At the r²SCAN+U level, MnCa₂SbO₆ (#11) shows an energy of formation of -2.5 eV/atom.